{"formula": "AgTaO3", "sg": "R-3c", "case": "Ag on Ta's site", "xc": "r2SCAN with HSE06 band edges", "unpaired electrons (charge +3)": 3, "unpaired electrons (charge +2)": 4, "unpaired electrons (charge -2)": 2, "unpaired electrons (charge -3)": 1, "unpaired electrons (charge -4)": 0.00}
{"formula": "Sr2MgMoO6 (strontium magnesium molybdate)", "sg": "I4/m", "case": "O-site F, 8h site at (0.22, 0.29, 0)", "xc": "r2SCAN with HSE06 band edges", "remark": "further charges may be stable", "unpaired electrons (charge +1)": 0.00, "unpaired electrons (charge 0)": 1}
{"formula": "GaTeCl", "sg": "Pnnm", "case": "Ga antisite on the Te site", "xc": "r2SCAN+rVV10 with HSE06 band edges", "remark": "further charges may be stable; From another starting structure this defect rearranged the whole cell, so a lower form exists, its energies are upper limits, and its levels may be wrong", "unpaired electrons (charge +3)": 0.00, "unpaired electrons (charge +2)": 1, "unpaired electrons (charge +1)": 0.00, "unpaired electrons (charge -1)": 0.00}
{"formula": "Na4AgF5", "sg": "Immm", "case": "Ca on Na's site, site 4i at 0 0 0.2", "xc": "r2SCAN with HSE06 band edges", "remark": "further charges may be stable", "unpaired electrons (charge +1)": 0.00, "unpaired electrons (charge 0)": 1}
{"formula": "Sr6SnO8", "sg": "Fm-3m", "case": "Sn-site Al", "xc": "r2SCAN with HSE06 band edges", "remark": "further charges may be stable", "unpaired electrons (charge 0)": 1, "unpaired electrons (charge -1)": 0.00}
{"formula": "K3VO3S", "sg": "P21/m", "case": "K-site Ba, site multiplicity 2, Wyckoff letter e, coordinates 0.26 0.25 0.5", "xc": "r2SCAN with HSE06 band edges", "remark": "further charges may be stable", "unpaired electrons (charge +1)": 0.00, "unpaired electrons (charge 0)": 1}
{"formula": "In6WO12", "sg": "R-3", "case": "In-site Mg", "xc": "r2SCAN with HSE06 band edges", "unpaired electrons (charge +2)": 1, "unpaired electrons (charge +1)": 0.00, "unpaired electrons (charge -1)": 0.00}
{"formula": "Cu3VSe4 (copper vanadium selenide)", "sg": "P-43m", "case": "vanadium antisite on the Cu site", "xc": "r2SCAN with HSE06 band edges", "remark": "further charges may be stable", "unpaired electrons (charge +1)": 3, "unpaired electrons (charge 0)": 2}
{"formula": "CsNaTiO3", "sg": "Cmcm", "case": "Ti-site Nb", "xc": "r2SCAN with HSE06 band edges", "remark": "further charges may be stable", "unpaired electrons (charge +1)": 0.00, "unpaired electrons (charge 0)": 1}
{"formula": "GaS", "sg": "P-6m2", "case": "S vacancy, site 2g at 0 0 0.35", "xc": "r2SCAN+rVV10 with HSE06 band edges", "unpaired electrons (charge 0)": 0.00, "unpaired electrons (charge -1)": 1, "unpaired electrons (charge -2)": 0.00}
{"formula": "ordered Cd0.8Zn0.2S", "sg": "R3m", "case": "Zn-site Li", "xc": "r2SCAN with HSE06 band edges", "unpaired electrons (charge +1)": 0.00, "unpaired electrons (charge 0)": 1, "unpaired electrons (charge -1)": 0.00}
{"formula": "HfTiO4", "sg": "P2/c", "case": "F on O's site, site 4g at 0.24 0.08 0.59", "xc": "r2SCAN with HSE06 band edges", "remark": "further charges may be stable", "unpaired electrons (charge +1)": 0.00, "unpaired electrons (charge 0)": 1}
{"formula": "LiBeP", "sg": "P4/nmm", "case": "Be antisite on the Li site", "xc": "r2SCAN with HSE06 band edges", "unpaired electrons (charge +1)": 0.00, "unpaired electrons (charge 0)": 1}
{"formula": "rhombohedral LaGaO3", "sg": "R-3c", "case": "La on Ga's site", "xc": "r2SCAN with HSE06 band edges", "unpaired electrons (charge +2)": 0.00, "unpaired electrons (charge +1)": 1, "unpaired electrons (charge 0)": 0.00, "unpaired electrons (charge -1)": 1}
{"formula": "Ba3V2O8 (barium orthovanadate)", "sg": "R-3m", "case": "interstitial O", "xc": "r2SCAN with HSE06 band edges", "unpaired electrons (charge +2)": 0.00, "unpaired electrons (charge +1)": 1, "unpaired electrons (charge 0)": 0.00, "unpaired electrons (charge -1)": 1, "unpaired electrons (charge -2)": 0.00}
{"formula": "Mg3Se2S", "sg": "Cc", "case": "Mg vacancy, site 4a at 0.02 0.42 0.01", "xc": "r2SCAN+rVV10 with HSE06 band edges", "remark": "further charges may be stable", "unpaired electrons (charge +2)": 0.00, "unpaired electrons (charge -1)": 1, "unpaired electrons (charge -2)": 0.00}
{"formula": "MoO3 (molybdenum trioxide)", "sg": "Pna21", "case": "Mo-site Nb", "xc": "r2SCAN with HSE06 band edges", "unpaired electrons (charge +1)": 0.00, "unpaired electrons (charge -1)": 0.00}
{"formula": "ordered Sc2Se0.5S2.5", "sg": "C2/m", "case": "Sc-site Mg, 4i site at (0.49, 0, 0.73)", "xc": "r2SCAN with HSE06 band edges", "remark": "further charges may be stable", "unpaired electrons (charge 0)": 1, "unpaired electrons (charge -1)": 0.00}
{"formula": "β-vanadium pentoxide", "sg": "P21/m", "case": "interstitial vanadium", "xc": "r2SCAN+rVV10 with HSE06 band edges", "unpaired electrons (charge +5)": 0.00, "unpaired electrons (charge +4)": 1, "unpaired electrons (charge +3)": 0.00, "unpaired electrons (charge +2)": 3}
{"formula": "zinc blende Ge0.5Si0.5", "sg": "F-43m", "case": "Si-site Co", "xc": "r2SCAN with HSE06 band edges", "unpaired electrons (charge 0)": 1, "unpaired electrons (charge -1)": 2}
{"formula": "Ca2PdO4", "sg": "Pbam", "case": "O-site F, 4h site at (0.13, 0.8, 0.5)", "xc": "r2SCAN with HSE06 band edges", "remark": "further charges may be stable", "unpaired electrons (charge +1)": 0.00, "unpaired electrons (charge 0)": 1}
{"formula": "anatase titanium dioxide", "case": "Ar in an interstitial position", "xc": "r2SCAN with HSE06 band edges", "unpaired electrons (charge +2)": 0.00, "unpaired electrons (charge +1)": 1, "unpaired electrons (charge 0)": 0.00}
{"formula": "Sr3Sc2O6", "sg": "I4/mmm", "case": "O-site F, 8g site at (0, 0.5, 0.08)", "xc": "r2SCAN with HSE06 band edges", "remark": "further charges may be stable", "unpaired electrons (charge +1)": 0.00, "unpaired electrons (charge 0)": 1}
{"formula": "Mg4TiN4", "sg": "P-1", "case": "interstitial N", "xc": "r2SCAN with HSE06 band edges", "remark": "further charges may be stable", "unpaired electrons (charge +3)": 0.00, "unpaired electrons (charge +2)": 1, "unpaired electrons (charge 0)": 1, "unpaired electrons (charge -1)": 0.00, "unpaired electrons (charge -3)": 0.00}
{"formula": "Ag2(NO3)Br", "sg": "Pnma", "case": "Ag-site vacancy, on the 4c site with fractional coordinates (0.26, 0.25, 0.97)", "xc": "r2SCAN with HSE06 band edges", "remark": "further charges may be stable; By its imaginary polar vibration the perfect crystal would distort at 0 K, and these numbers are for the undistorted form", "unpaired electrons (charge 0)": 1, "unpaired electrons (charge -1)": 0.00}
{"formula": "α-Y2TiO5", "case": "Ti-site Nb", "xc": "r2SCAN with HSE06 band edges", "unpaired electrons (charge +1)": 0.00, "unpaired electrons (charge 0)": 1, "unpaired electrons (charge -1)": 0.00}
{"formula": "Zn4P6ON12", "sg": "I-43m", "case": "N antisite on the O site", "xc": "r2SCAN with HSE06 band edges", "remark": "further charges may be stable", "unpaired electrons (charge 0)": 1, "unpaired electrons (charge -1)": 0.00}
{"formula": "tetragonal barium tetrafluorostannate", "case": "F-site vacancy, on the 2c site with fractional coordinates (0.25, 0.25, 0.81)", "xc": "r2SCAN+rVV10 with HSE06 band edges", "unpaired electrons (charge +1)": 0.00, "unpaired electrons (charge 0)": 1, "unpaired electrons (charge -1)": 0.00}
{"formula": "Ta4Co5As5", "sg": "I-4", "case": "As-site P, 8g site at (0.09, 0.21, 0.75)", "xc": "r2SCAN with HSE06 band edges", "unpaired electrons (charge +2)": 0.00, "unpaired electrons (charge +1)": 1, "unpaired electrons (charge 0)": 0.00}
{"formula": "ordered Cd0.5Zn0.5Te", "sg": "I-42d", "case": "Te antisite on the Zn site", "xc": "r2SCAN+rVV10 with HSE06 band edges", "unpaired electrons (charge +2)": 0.00, "unpaired electrons (charge +1)": 1, "unpaired electrons (charge 0)": 0.00, "unpaired electrons (charge -1)": 1, "unpaired electrons (charge -2)": 0.00}
{"formula": "InAs (indium arsenide)", "case": "Mo in an interstitial position", "xc": "r2SCAN+rVV10 with HSE06 band edges", "remark": "further charges may be stable", "unpaired electrons (charge +3)": 3, "unpaired electrons (charge +2)": 4, "unpaired electrons (charge +1)": 5}
{"formula": "Au3ScO6", "sg": "P-1", "case": "H in an interstitial position", "xc": "r2SCAN with HSE06 band edges", "remark": "further charges may be stable", "unpaired electrons (charge +1)": 0.00, "unpaired electrons (charge 0)": 1}